Simulation summary

Q: What does PBEsol give for Ca2Cu4SiGeS8 [Amm2]?
A: The cell volume V is 627.5 Å³ and the number of formula units Z is 2.

Q: What does PBEsol give for Hf2SrPbO6 [P4/mmm]?
A: The cell volume V is 139.8 Å³ and the number of atoms in the cell is 10.

Q: What does r²SCAN give for Al2Zr5C3 [R-3m]?
A: The cell volume V (hexagonal axes) is 496.9 Å³ and the number of formula units Z is 3.

Q: What does r2SCAN+D4 give for Al(OH)3 [P-1]?
A: The cell volume V is 101.9 Å³, the number of formula units Z is 2 and the volume per atom is 7.280 Å³.

Task: estimate the r²SCAN result for Sn2KTe3 [P-3m1].
Answer: cell volume V 205.1 Å³ and number of atoms in the cell 6

Q: What does PBEsol give for PdBaGeSi2 [I4mm]?
A: The cell volume V is 199.3 Å³, the number of formula units Z is 2 and the volume per atom is 19.93 Å³.

Q: What does r²SCAN give for In2CoGeO6 [R3]?
A: The cell volume V (hexagonal axes) is 334.3 Å³, the number of atoms in the cell is 30 and the volume per atom is 11.14 Å³.

Task: estimate the PBEsol result for CaCO3 [C2/m].
Answer: cell volume V (20 atoms) 234.2 Å³ and volume per atom 11.71 Å³

Task: estimate the r²SCAN result for BiSrSbO6 [P312].
Answer: cell volume V (9 atoms) 137.5 Å³

Task: estimate the PBE result for AgVO3 (silver metavanadate) [C2/c].
Answer: cell volume V 643.6 Å³, number of formula units Z 8 and volume per atom 16.09 Å³

Task: estimate the r²SCAN result for InRbH4 [I4_1/a].
Answer: cell volume V (24 atoms) 446.6 Å³

Task: estimate the PBE result for Fe2MoB4 [Immm].
Answer: cell volume V 116.5 Å³ and number of formula units Z 2

Q: What does r2SCAN+D3(BJ) give for Al4Se3S [P3m1]?
A: The cell volume V (8 atoms) is 192.4 Å³ and the volume per atom is 24.05 Å³.

Task: estimate the r2SCAN+rVV10 result for SiH2Br2 [Fdd2].
Answer: cell volume V (40 atoms) 915.2 Å³

Q: What does HSE06 give for Cd4HgS3Se2 [Imm2]?
A: The cell volume V is 539.8 Å³ and the number of atoms in the cell is 20.

Q: What does HSEsol give for Cr4W4Ta [I4/mmm]?
A: The cell volume V is 248.8 Å³, the number of formula units Z is 2 and the volume per atom is 13.82 Å³.

Q: What does PBEsol give for In8Rh4Co2SrBa [P2/m]?
A: The cell volume V is 335.9 Å³ and the number of atoms in the cell is 16.

Q: What does BEEF-vdW give for GaIn2Ca3 [Cmmm]?
A: The cell volume V is 339.6 Å³ and the number of formula units Z is 2.

Task: estimate the r²SCAN result for SnNi2Zr2 [Cmmm].
Answer: cell volume V (10 atoms) 175.5 Å³

Q: What does MACE-MPA-0 (machine-learned potential) give for InFe2Tm [Fm-3m]?
A: The cell volume V is 284.0 Å³ and the number of atoms in the cell is 16.

Q: What does MACE-MPA-0 (machine-learned potential) give for LuOCl (lutetium oxychloride) [P4/nmm]?
A: The cell volume V (Z = 2) is 95.04 Å³ and the volume per atom is 15.84 Å³.

Q: What does rVV10 give for In3Se4 [R-3m]?
A: The cell volume V (hexagonal axes, Z = 3) is 555.8 Å³.

Task: estimate the r²SCAN result for SrSi2 [P-3m1].
Answer: cell volume V 70.55 Å³ and number of atoms in the cell 3

Q: What does PBEsol give for Al3CuRuPt [Pmm2]?
A: The cell volume V (6 atoms) is 96.05 Å³.